DFT results

With r2SCAN, we obtain for BaCuP (P63/mmc, hexagonal) a nearest-neighbour Cu–P distance of 2.42 Å and a nearest-neighbour Ba–Cu distance of 3.34 Å. With PET-MAD-S 1.6 (machine-learned potential), we obtain for ZrAuGe2 (P4/mmm, tetragonal) a minimum optical phonon frequency ω_min at the Γ point (imaginary modes negative) of 72.29 cm⁻¹. Calculations on Mg2MnSnO6 (R3, rhombohedral) (evaluated at temperature T = 600 K) with r2SCAN+U yield a median mean free path of heat-carrying phonons of 33 nm, a median heat-carrier speed of 4.2 km s⁻¹ and a median phonon lifetime (heat-carrying modes) of 6.7 ps. With HSE06, we obtain for the neutral point defect V_{Ge} in Si4GeSn3 (Pmm2, orthorhombic) (32-atom cell, μi = μi(pure element)) (remark: doubtful: it includes the strain energy of another functional's geometry) an energy of formation of 2.3 eV. With r2SCAN, we obtain for V_{Cl} migration in rock-salt LiCl (1+ charge state) a migration energy for a nearest-neighbour jump of 3.61 Å of 0.77 eV. Calculations on MgZnTi2O6 (R3) (at 300 K) with r2SCAN yield a lattice thermal conductivity along the a axis within a single 100 nm grain of 4.3 W/(m K), a κL ∥ b (within one 100 nm grain) of 4.3 W/(m K) and a κL along c in a single 100 nm grain of 3.7 W/(m K). Calculations on UB4O8 (C2/c, monoclinic) (evaluated at temperature T = 300 K) with r2SCAN+U yield a cutoff frequency for 50% of the phonon heat transport in 100 nm grains of 177 cm⁻¹ and a cutoff frequency for 90% of the phonon heat transport in 100 nm grains of 494 cm⁻¹. With r2SCAN, we obtain for K2ZrO3 (Pnma) a frequency of the strongest IR mode of 363 cm⁻¹, an integrated molar absorption coefficient of the strongest IR band of 1403 km/mol, a total integrated IR intensity of 3321 km/mol and a highest longitudinal-optic (LO) polar mode frequency of 759 cm⁻¹. With r2SCAN, we obtain for Ba8Al (I4/mmm, tetragonal) a logarithmic volume derivative of the magnetic moment of 0.71 and a bulk modulus of 8.7 GPa. Calculations on In0.375Al0.625P/Zn0.375Mg0.625S0.5Se0.5 on Ge(110) with HSE06+SOC yield a VBO (In0.375Al0.625P − Zn0.375Mg0.625S0.5Se0.5) of 1.03 eV, a calculated bandgap of In0.375Al0.625P of 2.19 eV and a calculated bandgap of Zn0.375Mg0.625S0.5Se0.5 of 3.37 eV. Calculations on RbAgScBr5 (C2/c, monoclinic) with r2SCAN+rVV10 yield an effective mass of electrons at an angle of 2° to the normal of the ab plane of 0.86 m₀, an electron m* (∥ b) of 2.3 m₀ and an effective electron mass at 2° to the a direction of 2.5 m₀. Calculations on Sc2Pt4InGe (Amm2) with r2SCAN yield an unscreened free-electron (Drude) plasma energy of 3.26 eV, a minimum principal-axis bare plasma energy ħω_p,min of 2.30 eV, a lowest volume plasmon energy Ep of 12.40 eV, a solar absorptance of an opaque sample of 47 %, a fraction of daylight transmitted by a 10-nm-thick film of 28 % and a width of the hyperbolic region of 0.10 eV. With PBEsol+D3, we obtain for Ag2Al2SeS3 (C2, monoclinic) a hole eff. mass (directional harmonic avg.) of 0.594 m₀. With r2SCAN, we obtain for Ti3C2Bi (P63/mmc, hexagonal) a Ti 3d orbital occupancy per atom of 2.8, a normalized first moment of the occupied Ti 3d projected density of states about EF of -2.90 eV, a C 2p orbital occupancy per atom of 3.4, a normalized first moment of the occupied C 2p projected density of states about EF of -3.59 eV, a Bi 6s orbital occupancy per atom of 1.8 and a normalized first moment of the occupied Bi 6s projected density of states about EF of -11.95 eV. Calculations on Pd5Zn2Si (Pbam, orthorhombic) with r2SCAN yield a C11 of 212 GPa, a C12 of 111 GPa, a C13 of 147 GPa, a C22 of 265 GPa, a C23 of 143 GPa and a C33 of 246 GPa. Calculations on cubic InN (uniaxially strained by -2.4% along [111]) with r2SCAN yield a calculated band-gap energy of 0.0 eV. In the lab, unstrained InN (zincblende, F-43m) shows a band gap of 0.61 eV (direct).